Calculated properties

With Eliashberg theory (on r²SCAN's linear response, with PBEsol's spin-orbit correction), we obtain for HfVSi (P4/nmm, No. 129) a γ (r2SCAN, with SOC correction if any) of 3.06 mJ/(mol K²), an anisotropic Eliashberg Tc (r2SCAN, with any spin-orbit correction) of 0.0 K, an electron-phonon coupling strength from r²SCAN with any correction for spin-orbit interaction of 0.18, a Tc from the isotropic Eliashberg equations using r2SCAN with any SOC correction applied of 0.0 K, a λ × mean-squared phonon energy of 167 meV² and a logarithmic moment ω_log of the Eliashberg spectral function at the r2SCAN level, after any spin-orbit correction of 25.1 meV.
Calculations on La5GeTe4 (I4/m, No. 87) with Eliashberg theory (on r²SCAN's linear response, with PBEsol's spin-orbit correction) yield a γ (r2SCAN, with SOC correction if any) of 15.85 mJ/(mol K²), an anisotropic Eliashberg Tc (r2SCAN, with any spin-orbit correction) of 0.0 K, an EPC constant λ of 0.30, an isotropic Migdal–Eliashberg critical temperature of 0.0 K, a λ⟨ω²⟩ (r2SCAN, with any SOC correction) of 47 meV² and a logarithmic moment ω_log of the Eliashberg spectral function at the r2SCAN level, after any spin-orbit correction of 11.3 meV.
Calculations on WAs2 (C2/m) with Eliashberg theory (on r²SCAN's linear response, with PBEsol's spin-orbit correction) yield a γ (r2SCAN, with SOC correction if any) of 3.54 mJ/(mol K²), an anisotropic Eliashberg Tc (r2SCAN, with any spin-orbit correction) of 1.7 K, an EPC constant λ of 0.53, an isotropic Migdal–Eliashberg critical temperature of 1.5 K, a r2SCAN Fermi-surface spread of the superconducting gap Δk, including any spin-orbit correction of 60 % and a clean-limit λL (r2SCAN, SOC-corrected where applicable) of 88 nm.
Calculations on Sc2ReSi2 (P4/mbm, No. 127) with Eliashberg theory (on r²SCAN's linear response, with PBEsol's spin-orbit correction) yield a γ (r2SCAN, with SOC correction if any) of 6.51 mJ/(mol K²), an anisotropic Eliashberg Tc (r2SCAN, with any spin-orbit correction) of 0.5 K, an EPC constant λ of 0.41, an isotropic Migdal–Eliashberg critical temperature of 0.4 K, a clean-limit λL (r2SCAN, SOC-corrected where applicable) of 74 nm and a coherence length ξ of the defect-free superconductor from r2SCAN, with any correction for spin-orbit interaction of 1006 nm.
With r²SCAN with the coupling to phonons, we obtain for Sc5O7 (C2/m, No. 12) (spin-orbit: if heavy) a γ (r2SCAN, with SOC correction if any) of 5.05 mJ/(mol K²).
Calculations on Mo4N2H (P-3m1, No. 164) (spin-orbit: if heavy) with r²SCAN with the coupling to phonons yield a γ (r2SCAN, with SOC correction if any) of 7.60 mJ/(mol K²).